First-principles data

| formula | symmetry | system | method | result |
|---|---|---|---|---|
| LiMoF6 | C2/m | - | r2SCAN+U | first-neighbor distance r(Mo–F) 1.88 Å; first-neighbor distance r(Li–F) 1.98 Å |
| tetragonal BaCaCuBiO₅ | P4mm | - | PBEsol+DMFT | largest paramagnetic-state d-shell local moment at long times 0.011 μB; largest unscreened (instantaneous) d-shell local moment 0.402 μB |
| tetragonal BaAg₄In₄ | P4₂/nmc | - | r²SCAN | zz component of the Ba electric-field-gradient tensor in its principal axis system -1.84 ×10²¹ V/m²; Ba quadrupolar asymmetry parameter ηQ 0.00; Ba NQCC (absolute value) 10.5 MHz; max. NQR freq. (Ba) 5.26 MHz; zz component of the Ag electric-field-gradient tensor in its principal axis system -3.90 ×10²¹ V/m²; Ag quadrupolar asymmetry parameter ηQ 0.31 |
| orthorhombic GdAu | Cmcm | (110) face, Au termination above Gd | r²SCAN | work function 3.8 eV |